DFT results

Calculations on Ni<sub>8</sub>BAs<sub>2</sub> [C2/m] with r²SCAN yield an energy above hull of 74 meV/atom, a cohesive energy of 4.62 eV/atom, a states at Fermi level of 0.46 per eV per atom, an unenhanced Sommerfeld coefficient of 12.0 mJ/(mol K²) and a density of 8.83 g/cm³. Calculations on La<sub>2</sub>Cu<sub>2</sub>AsO<sub>2</sub>Se [P4mm] with r²SCAN yield an energy above hull of 51 meV/atom, a cohesive energy of 5.41 eV/atom, a states at Fermi level of 0.21 per eV per atom, an unenhanced Sommerfeld coefficient of 3.92 mJ/(mol K²) and a density of 6.71 g/cm³. Calculations on Mg<sub>3</sub>VH<sub>7</sub> [P6<sub>3</sub>/mmc] with r²SCAN yield an energy above hull of 87 meV/atom, a cohesive energy of 2.56 eV/atom, a states at Fermi level of 0.09 per eV per atom, an unenhanced Sommerfeld coefficient of 2.3 mJ/(mol K²) and a density of 2.04 g/cm³. Calculations on Ni2CuSb [Fm-3m] with r²SCAN yield an energy above hull of 67 meV/atom, a cohesive energy of 4.00 eV/atom, a states at Fermi level of 0.47 per eV per atom, an unenhanced Sommerfeld coefficient of 4.40 mJ/(mol K²), a density of 9.67 g/cm³ and a formation energy with spin-orbit coupling of -0.057 eV/atom. Calculations on La<sub>3</sub>AlSe<sub>2</sub> [Immm] with r²SCAN+rVV10 yield an energy above hull of 79 meV/atom, a cohesive energy of 5.23 eV/atom, a states at Fermi level of 0.34 per eV per atom, an unenhanced Sommerfeld coefficient of 4.74 mJ/(mol K²) and a density of 5.61 g/cm³. Calculations on Nb<sub>6</sub>VCr [I4/mmm] with r²SCAN yield an energy above hull of 89 meV/atom, a cohesive energy of 5.77 eV/atom, a states at Fermi level of 1.12 per eV per atom, an unenhanced Sommerfeld coefficient of 21.12 mJ/(mol K²) and a density of 8.12 g/cm³. With r²SCAN, we obtain for Ca<sub>2</sub>PdPt<sub>4</sub>Sn<sub>3</sub> [P-4m2] an energy above hull of 74 meV/atom, a cohesive energy of 4.84 eV/atom, a states at Fermi level of 0.35 per eV per atom, an unenhanced Sommerfeld coefficient of 8.3 mJ/(mol K²), a density of 10.54 g/cm³ and a formation energy with spin-orbit coupling of -0.732 eV/atom. With r²SCAN, we obtain for Ti8CrBi2 [Immm] an energy above hull of 91 meV/atom, a cohesive energy of 4.19 eV/atom, a states at Fermi level of 0.66 per eV per atom, an unenhanced Sommerfeld coefficient of 17.2 mJ/(mol K²), a density of 7.09 g/cm³ and a formation energy with spin-orbit coupling of -0.029 eV/atom. Calculations on UNiB4 [I4/mmm] with r²SCAN yield an energy above hull of 0.0 meV/atom, a cohesive energy of 6.34 eV/atom, a states at Fermi level of 0.49 per eV per atom, an unenhanced Sommerfeld coefficient of 6.96 mJ/(mol K²), a density of 9.44 g/cm³ and a formation energy with spin-orbit coupling of -0.542 eV/atom. Calculations on CuNiPdO<sub>4</sub> [Imma] with r²SCAN+U yield an energy above hull of 18 meV/atom, a states at Fermi level of 0.35 per eV per atom, an unenhanced Sommerfeld coefficient of 5.81 mJ/(mol K²) and a density of 6.56 g/cm³. Calculations on SrRh<sub>2</sub>GeSi [P4/nmm] with r²SCAN yield an energy above hull of 92 meV/atom, a cohesive energy of 5.07 eV/atom, a states at Fermi level of 0.44 per eV per atom, an unenhanced Sommerfeld coefficient of 5.20 mJ/(mol K²) and a density of 7.25 g/cm³. Calculations on Y<sub>4</sub>Sb<sub>2</sub>AsSe [P2/m] with r²SCAN+rVV10 yield an energy above hull of 23 meV/atom, a cohesive energy of 5.28 eV/atom, a states at Fermi level of 0.23 per eV per atom, an unenhanced Sommerfeld coefficient of 4.32 mJ/(mol K²), a density of 5.85 g/cm³ and a formation energy with spin-orbit coupling of -1.688 eV/atom.